Simulation summary

1. perovskite SmCrO3: vdW-DF3-opt2 (remark: in its own antiferromagnetic order; 4f moments left out) magnetic moment 0.00 μB/formula unit
2. HoPt4 (Cmmm): r2SCAN (remark: 4f moments left out) magnetic moment per formula unit 0.00 μB